Computed values

- tetragonal Cs3Ge2Cl7 (I4/mmm): r2SCAN + SOC spin-orbit-induced spin splitting in the valence band 0.00 meV, k-linear spin-splitting coefficient of the valence band 0.00 eV Å, spin-splitting energy ΔE (CB) 0.00 meV, conduction-band spin-splitting coefficient α 0.00 eV Å
- C14H13N3O8 (P-1): r2SCAN + SOC spin-orbit-induced spin splitting in the valence band 0.00 meV, k-linear spin-splitting coefficient of the valence band 0.00 eV Å, spin-splitting energy ΔE (CB) 0.00 meV, conduction-band spin-splitting coefficient α 0.00 eV Å
- orthorhombic CsKLi4Sb2 (Pmm2): r2SCAN + SOC spin-orbit-induced spin splitting in the valence band 0.00 meV, spin-splitting energy ΔE (CB) 0.00 meV, conduction-band spin-splitting coefficient α 0.16 eV Å
- monoclinic C2H6N2O (P21/c): r2SCAN + SOC spin-orbit-induced spin splitting in the valence band 0.00 meV, k-linear spin-splitting coefficient of the valence band 0.00 eV Å, spin-splitting energy ΔE (CB) 0.00 meV, conduction-band spin-splitting coefficient α 0.00 eV Å
- Sr6Te3SeS2 (C2/m): r2SCAN + SOC spin-orbit-induced spin splitting in the valence band 0.00 meV, k-linear spin-splitting coefficient of the valence band 0.00 eV Å, spin-splitting energy ΔE (CB) 0.00 meV, conduction-band spin-splitting coefficient α 0.00 eV Å
- rhombohedral C21H12 (R3c): r2SCAN + SOC spin-orbit-induced spin splitting in the valence band 0.00 meV, spin-splitting energy ΔE (CB) 0.00 meV
- monoclinic Bi2ScRhO6 (P21/c): r2SCAN + SOC spin-orbit-induced spin splitting in the valence band 0.00 meV, k-linear spin-splitting coefficient of the valence band 0.00 eV Å, spin-splitting energy ΔE (CB) 0.00 meV, conduction-band spin-splitting coefficient α 0.00 eV Å
- triclinic Na3Si3N5 (P-1): r2SCAN + SOC spin-orbit-induced spin splitting in the valence band 0.00 meV, k-linear spin-splitting coefficient of the valence band 0.00 eV Å, spin-splitting energy ΔE (CB) 0.00 meV, conduction-band spin-splitting coefficient α 0.00 eV Å
- monoclinic CaSbF5 (Cc): r2SCAN + SOC spin-orbit-induced spin splitting in the valence band 1 meV, spin-splitting energy ΔE (CB) 13 meV, conduction-band spin-splitting coefficient α 0.23 eV Å
- orthorhombic Au4BrCl3 (Cmm2): r2SCAN + SOC spin-orbit-induced spin splitting in the valence band 6 meV, k-linear spin-splitting coefficient of the valence band 0.14 eV Å, spin-splitting energy ΔE (CB) 0.00 meV
- monoclinic Ta3Ni5Sb5 (C2): r2SCAN + SOC spin-orbit-induced spin splitting in the valence band 10 meV, k-linear spin-splitting coefficient of the valence band 0.18 eV Å, spin-splitting energy ΔE (CB) 7 meV
- orthorhombic C12H8N4O (Fdd2): r2SCAN + SOC spin-orbit-induced spin splitting in the valence band 0.00 meV, spin-splitting energy ΔE (CB) 0.00 meV
- rhombohedral Sr4HgSn2 (R-3m): r2SCAN + SOC spin-orbit-induced spin splitting in the valence band 0.00 meV, k-linear spin-splitting coefficient of the valence band 0.00 eV Å, spin-splitting energy ΔE (CB) 0.00 meV, conduction-band spin-splitting coefficient α 0.00 eV Å
- Ca4Bi2O9 (P-3c1): r2SCAN + SOC spin-orbit-induced spin splitting in the valence band 0.00 meV, k-linear spin-splitting coefficient of the valence band 0.00 eV Å, spin-splitting energy ΔE (CB) 0.00 meV, conduction-band spin-splitting coefficient α 0.00 eV Å
- tetragonal C4H20FO4P (I41/a): r2SCAN + SOC spin-orbit-induced spin splitting in the valence band 0.00 meV, k-linear spin-splitting coefficient of the valence band 0.00 eV Å, spin-splitting energy ΔE (CB) 0.00 meV, conduction-band spin-splitting coefficient α 0.00 eV Å
- triclinic C16H38N4O4 (P-1): r2SCAN + SOC spin-orbit-induced spin splitting in the valence band 0.00 meV, k-linear spin-splitting coefficient of the valence band 0.00 eV Å, spin-splitting energy ΔE (CB) 0.00 meV, conduction-band spin-splitting coefficient α 0.00 eV Å
- monoclinic Ag2MgP2S6 (C2/c): r2SCAN + SOC spin-orbit-induced spin splitting in the valence band 0.00 meV, k-linear spin-splitting coefficient of the valence band 0.00 eV Å, spin-splitting energy ΔE (CB) 0.00 meV, conduction-band spin-splitting coefficient α 0.00 eV Å
- rhombohedral SrTiO3 (R-3c): r2SCAN + SOC spin-orbit-induced spin splitting in the valence band 0.00 meV, k-linear spin-splitting coefficient of the valence band 0.00 eV Å, spin-splitting energy ΔE (CB) 0.00 meV, conduction-band spin-splitting coefficient α 0.00 eV Å
- monoclinic C7H12O6 (P21): r2SCAN + SOC spin-orbit-induced spin splitting in the valence band 0.00 meV, spin-splitting energy ΔE (CB) 0.00 meV
- triclinic C12H32Se2Si4 (P-1): r2SCAN + SOC spin-orbit-induced spin splitting in the valence band 0.00 meV, k-linear spin-splitting coefficient of the valence band 0.00 eV Å, spin-splitting energy ΔE (CB) 0.00 meV, conduction-band spin-splitting coefficient α 0.00 eV Å
- KAl3Si3O10(OH)2 (Cc): r2SCAN + SOC spin-orbit-induced spin splitting in the valence band 0.00 meV, spin-splitting energy ΔE (CB) 0.00 meV
- tetragonal BaMoO4 (I41/amd): r2SCAN + SOC spin-orbit-induced spin splitting in the valence band 0.00 meV, k-linear spin-splitting coefficient of the valence band 0.00 eV Å, spin-splitting energy ΔE (CB) 0.00 meV, conduction-band spin-splitting coefficient α 0.00 eV Å
- orthorhombic Ba3Te2S (Immm): r2SCAN + SOC spin-orbit-induced spin splitting in the valence band 0.00 meV, k-linear spin-splitting coefficient of the valence band 0.00 eV Å, spin-splitting energy ΔE (CB) 0.00 meV, conduction-band spin-splitting coefficient α 0.00 eV Å
- monoclinic MgV2O2F8 (C2/m): r2SCAN + SOC spin-orbit-induced spin splitting in the valence band 0.00 meV, k-linear spin-splitting coefficient of the valence band 0.00 eV Å, spin-splitting energy ΔE (CB) 0.00 meV, conduction-band spin-splitting coefficient α 0.00 eV Å